Computed values

compound, symmetry, system, expt., functional, remark, result
Pd2Al13, P-1, -, -, DFT-r2SCAN, -, Pd 4d orbital occupancy per atom 9.3; mean energy of the filled palladium 4d states measured from the Fermi level -4.31 eV; Al 3p orbital occupancy per atom 2.1; mean energy of the filled aluminum 3p states measured from the Fermi level -4.57 eV
Br2ClMo, "Pmmn, No. 59", -, -, DFT-HSE06, -, computed band gap Eg 3.2 eV
CoGe2Ni3Si2, "Pm, No. 6", -, -, DFT-r2SCAN, -, theoretical density 7.263 g cm⁻³; mean NN distance 2.287 Å; unit-cell parameter a 5.196 Å; cell length b 3.328 Å; unit-cell edge length c 5.771 Å; conventional-cell β 90.17 degrees
GaAs(110) contacted by Be, -, -, "Be on GaAs: Schottky barrier for electrons 0.81 eV (single crystal, (110) face, n-type, clean surface, internal photoemission)", r²SCAN with HSE06 band edges, this method failed a lab check: a barrier's change between two contacts on one III–V crystal; this method failed a lab check: a barrier's change between two nitrides or other such compounds on Si or Ge, n-type Schottky barrier height 0.40 eV; p-type Schottky barrier height 0.83 eV
InTaO4, Cmmm, -, -, HSE06+BSE, -, EB of the lowest-lying direct exciton 0.607 eV; refractive index n at 589 nm with electron-hole interaction 2.206
Ta-Mn-In compound Ta6MnIn, "Pm-3, No. 200", -, -, DFT-r2SCAN, -, Im ε_inter at ħω = 0.5 eV 85; Im ε_inter at ħω = 0.75 eV 67; Im ε_inter at ħω = 1 eV 58; Im ε_inter at ħω = 1.25 eV 46; Im ε_inter at ħω = 1.5 eV 42; Im ε_inter at ħω = 2 eV 30
Cs6Au2O, P21/c, -, -, DFT-r2SCAN, -, Au-5d N(EF) per eV per Au atom 0.005; O-2p N(EF) per eV per O atom 0.12
ordered NaMgSb0.5As0.5, "P4/nmm, No. 129", "m/n superlattice, m = 2, n = 2", -, DFT (LDA), -, hole effective mass (harmonic mean over directions) 0.448 m₀
VWC (vanadium tungsten carbide), "P31m, No. 157", -, -, DFT-PBEsol, -, minimum optical phonon frequency ω_min at the Γ point (imaginary modes negative) 137.5 cm⁻¹; phonon-induced electrical resistivity parallel to the basal plane at room temperature 36.53 μΩ·cm; 300 K lattice-scattering resistivity along c 26.35 μΩ·cm; λep 0.450; electron mean free path at room temperature 3.814 nm
ordered Sn0.5Ge0.5Te, "R3m, No. 160", -, -, r²SCAN+rVV10, -, theoretical density 6.28 g cm⁻³; energy above the lowest-energy combination of other phases 28 meV per atom; crystal binding energy relative to isolated atoms 3.28 eV atom⁻¹
C2H5FeN2O3S, "C2/c, No. 15", -, -, r²SCAN+rVV10, -, magnetic moment 0.0 Bohr magnetons per atom
La4Rh2I (lanthanum rhodium iodide), "R-3m, No. 166", -, -, r²SCAN+rVV10, -, reflectance at a wavelength of 450 nm 40 %; reflectance at a wavelength of 550 nm 39 %; reflectance at a wavelength of 633 nm 38 %; reflectance at a wavelength of 650 nm 39 %
Ni-Pd-Ga compound Ni5PdGa2, "Pbam, No. 55", -, -, DFT-r2SCAN, -, product of resistivity and electron mean free path along the least favourable axis 15.0 ×10⁻¹⁶ Ω m²; spin polarization of the current 14 %
KAgCo2Cl6 (potassium silver cobalt chloride), "C2/c, No. 15", -, -, r²SCAN+U+rVV10, -, effective electron mass at 2° to the ab-plane normal 22 m₀; electron effective mass along the b axis 38 m₀; electron effective mass me* at 2° from a 40 m₀
Zr-Fe-Au compound ZrFe4Au, "F-43m, No. 216", -, -, r²SCAN with spin–orbit coupling, -, μ_orb of Zr (spins ∥ a) -0.026 μ_B; μ_orb of Fe (spins ∥ a) 0.040 μ_B; μ_orb of Au (spins ∥ a) 0.048 μ_B
YAuSnS3, Cmcm, -, -, DFT-r2SCAN, -, computed direct gap Eg^dir 1.17 eV; computed band gap with SOC 1.02 eV
CaMnGeO4, Pnma, -, -, r²SCAN+U, -, root mean square displacement (RMSD) of Ca along the crystallographic a axis at 298 K 0.076 Å; b-axis RMS displacement of Ca at 298 K 0.080 Å; rms vibrational amplitude of calcium in the c direction at 298 K 0.084 Å; root mean square displacement (RMSD) of Mn along the crystallographic a axis at 298 K 0.099 Å; b-axis RMS displacement of Mn at 298 K 0.084 Å; rms vibrational amplitude of manganese in the c direction at 298 K 0.080 Å
Y-Zr-Rh compound YZr3Rh4, "R-3m, No. 166", -, -, DFT-r2SCAN, -, product of resistivity and electron mean free path along the least favourable axis 21.7 ×10⁻¹⁶ Ω m²
lead diselenide, "C2/m, No. 12", -, -, DFT-HSE06, -, ion-clamped dielectric constant 10.1; index of refraction 3.18; refractive index anisotropy (Δn) 0.415; sub-bandgap reflectance 0.272; electronic polarizability 16.2 Å³ per formula unit
C21H14BrFO2S, "P-1, No. 2", -, -, r²SCAN+rVV10, -, S 3p orbital occupancy per atom 2.7; centre of gravity of the occupied S 3p states with respect to the top of the valence band -5.38 eV; Br 4p orbital occupancy per atom 5.0; centre of gravity of the occupied Br 4p states with respect to the top of the valence band -2.87 eV; F 2p orbital occupancy per atom 5.3; centre of gravity of the occupied F 2p states with respect to the top of the valence band -6.40 eV
BaGaAlO4 (barium gallium aluminum oxide), "C2, No. 5", -, -, DFT-HSE06, -, computed direct gap Eg^dir 5.36 eV; computed band gap with SOC 5.36 eV
Ca-La-Ga compound Ca2LaGa6, "P6/mmm, No. 191", -, -, DFT-r2SCAN, -, elastic stiffness constant C11 152 GPa; elastic stiffness constant C12 36.6 GPa; elastic stiffness constant C13 19.6 GPa; elastic stiffness constant C33 95.2 GPa; elastic stiffness constant C44 35.9 GPa
Hf-Zr-Al compound Hf5ZrAl3, "P63/mcm, No. 193", -, -, DFT-r2SCAN, -, reflectance at a wavelength of 450 nm 51 %; reflectance at a wavelength of 550 nm 49 %; reflectance at a wavelength of 633 nm 48 %; reflectance at a wavelength of 650 nm 49 %
CaMgP2O7, P-1, "Li on Ca's site, in the growth that favours it most", -, r²SCAN with HSE06 band edges, further charges may be stable, formation energy with the Fermi level at midgap -0.45 eV